r2SCAN+rVV10 gives Sr2ScGaO5 (Ima2) a volume of the unit cell of 505.8 Å³, a number of atoms in the cell of 36 and a volume per atom of 14.05 Å³.